[r2SCAN+rVV10] LiTcO4·3H2O (space group P63mc): net magnetic moment μ = 0.00 μB per atom
[r2SCAN] LaAl₁₂O₁₉ (space group P6₃mc): net magnetic moment μ = 0.02 μB per atom
[MGGAC] Nb₃Co₈Pt (space group P3m1): net magnetic moment μ = 1.19 μB per atom
[HSE06] BaLaFeHfO6 (space group Pc): net magnetic moment μ = 0.00 μB per atom